MnMoZr(1 1 0) surface (space group #63)
functional: r²SCAN
remark: on (110), with the saddle 0.03 eV below the gas
r2SCAN E_act for surface dissociation of NH3 (gas-phase initial state): 0.00 eV